Computed values

Within r²SCAN, cubic K3SrNb4O12 (space group No. 229) is found to have a formation energy from the elements of -2.9 eV/atom.

Within r²SCAN+U, the (010) surface of orthorhombic TaMoO4 (space group No. 65) (O-terminated, with TaMoO2 beneath) is found to have an isotropic part of the surface stress tensor (positive for tension) of 0.6 N/m.

Within r²SCAN with HSE06 band edges, an interstitial H atom (H_{i}) in monoclinic IrSiS (space group No. 14) (defect formation energy minimized over growth conditions) (remark: further charges may be stable) is found to have an E_f(q = +1, EF = E_VBM) of 0.80 eV, an E_f(q = 0, EF = E_VBM) of 2.16 eV and an E_f(q = -1, EF = E_VBM) of 3.49 eV.

tetragonal Ti2AgIn4 (space group No. 139) was studied in r²SCAN, where its formation energy from the elements equals -0.1 eV/atom.

Ca2Au2In (space group Immm) was studied in r²SCAN, where its DOS at the Fermi level equals 0.48 per eV per atom.

Within r²SCAN+rVV10, amorphous Ge43Si17Se40 (remark: a learned potential made the glass) is found to have a gravimetric density of 4.374 g/cc, an elastic modulus of 42.553 GPa, a mean coordination of 3.183, a bond length averaged over all bonds of 2.422 angstrom and a formation energy of -0.091 eV/atom.

trigonal CsAg2ScP2O8 (space group No. 164) (constrained to the CsK2ScP2O8 lattice) was studied in GGA-PBEsol, where its minimum optical phonon frequency ω_min at the Γ point (imaginary modes negative) equals -167.9 1/cm.

In the lab, MnNiGe (TiNiSi type, Pnma) shows an ordered moment of 2.75 μB (for Mn). Within r²SCAN, tetragonal MnNiGe (space group No. 129) is found to have an on-site magnetic moment m_Mn of 3.53 μ_B, an on-site magnetic moment m_Ni of -0.19 μ_B and an on-site magnetic moment m_Ge of -0.13 μ_B.

NiAs-type PtSn (space group No. 194) ((0001) biaxial strain, ε = -1.5%) was studied in r²SCAN, where its density of states within about 0.2 eV of the Fermi energy equals 0.345 states/eV per atom, its average Fermi velocity equals 10.15 10⁵ m/s, its strain energy per atom equals 8.100 meV atom⁻¹ and its average in-plane normal stress (+ tensile, − compressive) equals -4.268 GPa.

tetragonal Ir2CoAl4 (space group No. 123) (constrained to the Cu2CoAl4 lattice) was studied in PBEsol+SOC, where its density of states within about 0.2 eV of the Fermi energy equals 0.425 states/eV per atom, its maximum atom-resolved spin moment equals 0.285 μ_B and its maximum absolute site-resolved orbital moment m_orb equals 0.011 μ_B.

rhombohedral GeP (germanium phosphide) (space group No. 160) was studied in r²SCAN+rVV10, where its calculated single-layer band gap equals 1.71 eV and its calculated lowest single-layer direct bandgap equals 2.51 eV.

Within HSE, BiGaGe7O18 (space group P-421m) is found to have a calculated minimum direct band gap of 0.56 eV and a calculated SOC-corrected band gap of 0.61 eV.

Within r²SCAN, tetragonal Fe5PtCoNi3 (space group No. 99) ((001) biaxial strain, ε = -1.6%) is found to have a density of states within about 0.2 eV of the Fermi energy of 0.676 states/eV per atom, a spin polarization P close to the Fermi level of -61.05 % and a maximum atom-resolved spin moment of 3.101 μ_B.

tetragonal ZrTiIr2 (space group No. 123) was studied in r²SCAN, where its on-site magnetic moment m_Zr equals 0.09 μ_B.

Within HSE, cubic Sr2TiRuO6 (space group No. 225) is found to have a maximum atom-resolved spin moment of 1.508 μ_B.

monoclinic Ag4Cu5O10 (space group No. 12) was studied in r²SCAN, where its K0 equals 131 GPa.